DFT results

[PBEsol+DMFT at 600 K with a fixed double counting, paramagnetic] Li₂NiCoO₄ [P1̄], double counting: fixed, kelvin: 600: paramagnet's largest lasting local moment along one axis by DMFT = 1.1 μB, largest instantaneous local moment along one axis by DMFT = 1.43 μB